DFT results

r2SCAN meta-GGA run on BaGa2Si2 [Cmcm] finished: calculated Eg = 0.0 eV
HSE06 with spin–orbit coupling run on AuInSnSe3 [Cmcm] finished: undoped electrical conductivity over relaxation time at room temperature = 1.4e-05 ×10¹⁸ per Ω m s, undoped electrical conductivity over relaxation time at 600 K = 0.016 ×10¹⁸ per Ω m s, undoped electrical conductivity over relaxation time at 900 K = 0.22 ×10¹⁸ per Ω m s
r2SCAN+U shifted to the HSE06 gap run on Sr2MnNbO6 [I4/m] finished: calculated energy difference ΔE (absorption onset minus band gap) = 0.60 eV, absorption threshold for vertical transitions at α = 10 μm⁻¹ = 3.16 eV, absorption coefficient at 589 nm from direct transitions = 0.00 per μm, theoretical maximum power conversion efficiency of a 0.5 μm thick solar cell from direct absorption = 10.4 %
r2SCAN with HSE06 band edges run on Sc3Si5/Cd2SeTe(001) metal-semiconductor junction (remark: this method failed a lab check: a barrier's change between two contacts on one III–V crystal; this method failed a lab check: a barrier's change between two nitrides or other such compounds on Si or Ge) finished: electron Schottky barrier = -0.26 eV, hole Schottky barrier = 1.35 eV
r2SCAN meta-GGA run on Ti5MnRh6 [P2/m] finished: partial DOS of Ti 3d states at EF per eV and Ti atom = 1.06, partial DOS of Mn 3d states at EF per eV and Mn atom = 0.29, partial DOS of Rh 4d states at EF per eV and Rh atom = 0.39
r2SCAN+rVV10 with HSE06 band edges run on Hf2TeS6 [C2/m], Hf vacancy (VHf), in the growth environment that most promotes this defect finished: formation energy in the -3 charge state with the Fermi level at the valence band maximum = 5.15 eV, formation energy in the -4 charge state with the Fermi level at the valence band maximum = 5.78 eV
r2SCAN shifted to the HSE06 gap run on K2LaAcO4 [P2/m] finished: index of refraction at 589 nm for light polarized perpendicular to the ab-plane = 1.80, index of refraction for b-polarized light (589 nm) = 1.89, refractive index na at 589 nm = 1.89
r2SCAN meta-GGA run on La2MgNi2 [P4/mbm], (1 1 0) surface plane, outermost layer a half-occupied layer of Mg, subsurface La finished: outward shift δz of outer Mg atoms with respect to mid-slab = -0.19 Å